BeGeAsP (space group I212121) by r2SCAN → gravimetric heat capacity at constant volume (298 K) 0.436 J/(g K)
CuGeON (space group Pmc21) by r2SCAN → gravimetric heat capacity at constant volume (298 K) 0.437 J/(g K)
Ca4AsNSe (space group I4mm) by r2SCAN → gravimetric heat capacity at constant volume (298 K) 0.485 J/(g K)
HgZnTe2 (space group Pmn21) by r2SCAN+rVV10 → gravimetric heat capacity at constant volume (298 K) 0.186 J/(g K)
SnCuF6 (space group P-1) by r2SCAN → gravimetric heat capacity at constant volume (298 K) 0.563 J/(g K)
VNICl3 (space group P-1) by r2SCAN+U+rVV10 → gravimetric heat capacity at constant volume (298 K) 0.432 J/(g K)
Ca2BaP2 (space group P-3m1) by r2SCAN+rVV10 → gravimetric heat capacity at constant volume (298 K) 0.418 J/(g K)
FeSeS (space group Pmn21) by r2SCAN → gravimetric heat capacity at constant volume (298 K) 0.387 J/(g K)
Ir5Ta4Sb5 (space group I-4) by r2SCAN → gravimetric heat capacity at constant volume (298 K) 0.145 J/(g K)
Ag2F5 (space group P-1) by r2SCAN → gravimetric heat capacity at constant volume (298 K) 0.486 J/(g K)
CrAl3O6 (space group Pc) by r2SCAN+U → gravimetric heat capacity at constant volume (298 K) 0.707 J/(g K)
Hg2CdZnS4 (space group I-42m) by r2SCAN → gravimetric heat capacity at constant volume (298 K) 0.262 J/(g K)